compound, space group, theory, resistivity from phonons at 300 K (in the basal plane) [μΩ cm], resistivity from phonons at 300 K (along c) [μΩ cm], electron-phonon coupling constant λ, electrons' mean free path at 300 K [nm], measured
Cu3Si (tricopper silicide), "P4/mmm, tetragonal", r2SCAN, 5.361, 6.300, 0.265, 18.00, "Cu3Si (phase not stated): resistivity 53 μΩ cm (film, 293 K)"
Zr2TiC3, "I4/mmm, tetragonal", r2SCAN, 30.31, 25.69, 0.247, 13.72, -
Ag3Sn, "P63/mmc, hexagonal", r2SCAN, 11.39, 9.409, 0.349, 12.81, "Ag3Sn (Cu3Ti type (oP8), Pmmn): resistivity 12.5 μΩ cm"
V4Mo3, "R-3m, rhombohedral", r2SCAN, 13.81, 13.90, 0.450, 6.108, -
LuTiGa, "P4/nmm, tetragonal", r2SCAN, 63.26, 123.5, 0.488, 2.703, -